Simulation summary

## O₆Ra₂TaTl [#225]
hybrid DFT (HSE06) results
unit-cell volume (Z = 4): 611.3 Å³

## In₅LiS₄Se₄ [#111]
DFT (r2SCAN) results
unit-cell volume: 376.7 Å³
number of atoms in the cell: 14
volume per atom: 26.91 Å³

## ClScTe [#59]
rev-vdW-DF2 results
unit-cell volume: 170.3 Å³
number of atoms in the cell: 6
volume per atom: 28.38 Å³

## La₂MgTm [#123]
DFT (PBE) results
unit-cell volume (Z = 1): 128.8 Å³
volume per atom: 32.19 Å³

## Al₅GaN₆ [#157]
SevenNet-l3i5 (machine-learned potential) results
unit-cell volume (12 atoms): 129.6 Å³

## HfO₂ (hafnium dioxide) [#29]
DFT (PBEsol) results
unit-cell volume: 130.6 Å³
number of atoms in the cell: 12

## AlN₄Y₃ [#160]
SevenNet-0 (machine-learned potential) results
unit-cell volume (hexagonal axes, Z = 3): 403.0 Å³

## Fe3Si [Fm-3m]
B3LYP results
unit-cell volume: 199.5 Å³
number of atoms in the cell: 16
volume per atom: 12.47 Å³

## Br₈Ca₃Pu [#166]
r²SCAN+rVV10 results
unit-cell volume (hexagonal axes, Z = 3): 1182 Å³

## Cu₄FeNi₄ [#139]
PET-OMat-S (machine-learned potential) results
unit-cell volume (18 atoms): 203.3 Å³
volume per atom: 11.30 Å³

## Nb2MoB2 [P4/mbm]
DFT (r2SCAN) results
unit-cell volume (10 atoms): 122.2 Å³

## AlIn₄PSb₄ [#99]
DFT (PBEsol) results
unit-cell volume: 258.3 Å³
number of formula units Z: 1

## O₈SnZr₃ [#121]
DFT (r2SCAN) results
unit-cell volume: 273.6 Å³
number of atoms in the cell: 24

## Cs₂Ge₃Te₅ [#12]
r²SCAN+rVV10 results
unit-cell volume: 750.5 Å³
number of formula units Z: 2
volume per atom: 37.53 Å³

## AsPSnZn [#24]
hybrid DFT (HSE06) results
unit-cell volume: 385.6 Å³
number of atoms in the cell: 16

## C₂TiW₂ [#71]
DFT (r2SCAN) results
unit-cell volume: 117.3 Å³
number of atoms in the cell: 10

## cubic strontium titanium oxide
CHGNet 0.3.0 (machine-learned potential) results
unit-cell volume: 61.35 Å³
number of atoms in the cell: 5

## La₂MgPd₂ [#127]
DFT (PBE) results
unit-cell volume (10 atoms): 253.0 Å³

## Ag₇S₂Se₂ [#8]
DFT (r2SCAN) results
unit-cell volume: 465.5 Å³
number of formula units Z: 2

## Zn₂NF (zinc nitride fluoride) [#122]
r²SCAN+rVV10 results
unit-cell volume: 207.8 Å³
number of formula units Z: 4
volume per atom: 12.99 Å³

## GaLaRh₂ [#59]
DFT (r2SCAN) results
unit-cell volume (Z = 2): 155.4 Å³

## GeO₈Si₂Sn [#35]
DFT (PBE) results
unit-cell volume: 230.1 Å³
number of atoms in the cell: 24

## Hf3Si2 [P4/mbm]
DFT (r2SCAN) results
unit-cell volume (Z = 2): 179.3 Å³
volume per atom: 17.93 Å³

## Cd2SeTe [P3m1]
DFT (LDA) results
unit-cell volume: 121.0 Å³
number of formula units Z: 1